Q: What does r2SCAN give for Ni6Zn5As2 (nickel zinc arsenide) (space group No. 166)?
A: The volume of the conventional unit cell (hexagonal axes, Z = 3) is 495.3 Å³ and the volume per atom is 12.70 Å³.

Q: What does r2SCAN give for CsBaF3 (space group R3c)?
A: The volume of the conventional unit cell (hexagonal axes, 30 atoms) is 746.1 Å³ and the volume per atom is 24.87 Å³.

Task: estimate the PBEsol result for Zn5HgO6 (zinc mercury oxide) (space group No. 12).
Answer: unit cell volume (Z = 2) 251.8 Å³

Task: estimate the LDA result for InGa3Te4 (indium gallium telluride) (space group No. 121).
Answer: conventional cell volume 428.4 Å³, number of formula units Z 2 and volume per atom 26.78 Å³

Q: What does r2SCANh give for double perovskite La2CuRhO6?
A: The cell volume V (Z = 2) is 241.6 Å³.

Task: estimate the r2SCAN result for Tl2CdSnTe3Se (space group No. 8).
Answer: volume of the unit cell 490.3 Å³, number of formula units Z 2 and volume per atom 30.65 Å³

Q: What does r2SCAN give for AgAlSeS (space group No. 9)?
A: The unit cell volume is 364.8 Å³ and the number of atoms in the cell is 16.

Q: What does PET-MAD-S 1.6 (machine-learned potential) give for PdCuSnBi intermetallic (space group No. 156)?
A: The cell volume V is 82.73 Å³, the number of formula units Z is 1 and the volume per atom is 20.68 Å³.

Q: What does MACE-MPA-0 (machine-learned potential) give for tungsten monophosphide (space group No. 187)?
A: The volume of the unit cell (Z = 1) is 28.77 Å³.

Q: What does RPBE give for dicopper tin trisulfide (space group No. 9)?
A: The cell volume (Z = 4) is 513.8 Å³.

Task: estimate the vdW-DF2 result for Mo3WPt4 intermetallic (space group No. 42).
Answer: unit cell volume 534.3 Å³ and number of atoms in the cell 32

Q: What does optB88-vdW give for NiPdGaAl intermetallic (space group No. 216)?
A: The conventional cell volume (Z = 4) is 216.4 Å³.

Task: estimate the r2SCAN+U result for KLaCo2O5 (potassium lanthanum cobalt oxide) (space group No. 123).
Answer: cell volume V 117.1 Å³ and number of formula units Z 1

Q: What does HSE06+D3 give for BiSb3P4S4 (space group P1)?
A: The cell volume (Z = 1) is 324.3 Å³.

Task: estimate the PBEsol result for RbKF2 (rubidium potassium fluoride) (space group No. 166).
Answer: cell volume V (hexagonal axes) 242.8 Å³ and number of formula units Z 3

Task: estimate the SevenNet-l3i5 (machine-learned potential) result for TaNi2Mo8 intermetallic (space group No. 12).
Answer: unit cell volume (22 atoms) 338.0 Å³